DFT results

Q: What does DFT-PBEsol give for tetragonal Mg3Y2Sc (P4/mmm)?
A: The cell volume V (Z = 1) is 151.5 Å³ and the volume per atom is 25.25 Å³.

Task: estimate the r²SCAN+rVV10 result for rhombohedral AlGeSe (R-3m).
Answer: cell volume V (hexagonal axes) 435.8 Å³, number of atoms in the cell 18 and volume per atom 24.21 Å³

Q: What does DFT-r2SCAN give for triclinic HgGaAlS3Se (P1)?
A: The cell volume V (7 atoms) is 165.4 Å³ and the volume per atom is 23.62 Å³.

Q: What does DFT-PBE give for cubic LiCuHf4S8 (F-43m)?
A: The cell volume V (56 atoms) is 1144 Å³.

Task: estimate the DFT-r2SCAN result for monoclinic CsKLi2ZrTe4 (P2).
Answer: cell volume V 335.6 Å³, number of atoms in the cell 9 and volume per atom 37.29 Å³

Task: estimate the DFT-HSE06 result for monoclinic MgTeO4 (P2/c).
Answer: cell volume V (Z = 2) 131.3 Å³

Q: What does DFT-r2SCAN give for TmNi2Al3 (P6/mmm)?
A: The cell volume V is 276.3 Å³ and the number of atoms in the cell is 18.

Q: What does DFT-PBEsol give for AgCu5Sn2 (Pm)?
A: The cell volume V (Z = 2) is 234.4 Å³.

Task: estimate the PET-OMAD-S (machine-learned potential) result for tetragonal Ni3Zn2Al (P4/mmm).
Answer: cell volume V (6 atoms) 69.54 Å³

Task: estimate the r²SCAN+rVV10 result for ScSn2Bi3 (P3m1).
Answer: cell volume V (78 atoms) 2541 Å³ and volume per atom 32.58 Å³

Task: estimate the DFT-PBE result for cubic BaSrHfSnO6 (F-43m).
Answer: cell volume V 575.1 Å³, number of formula units Z 4 and volume per atom 14.38 Å³

Task: estimate the r²SCAN+U result for monoclinic Na2LiCu(CO3)(PO4) (P2_1/m).
Answer: cell volume V 286.8 Å³ and number of atoms in the cell 26

Q: What does HSEsol give for monoclinic ordered Mo0.5W2.5Pt (C2/m)?
A: The cell volume V (16 atoms) is 245.1 Å³.

Task: estimate the DFT-r2SCAN result for hexagonal WMnP2 (P6_3/mmc).
Answer: cell volume V (Z = 2) 111.7 Å³

Task: estimate the DFT-r2SCAN result for orthorhombic Li2ThO3 (Immm).
Answer: cell volume V (12 atoms) 132.8 Å³

Task: estimate the r²SCAN+rVV10 result for tetragonal AgInSnSe4 (I-4).
Answer: cell volume V 389.2 Å³ and number of formula units Z 2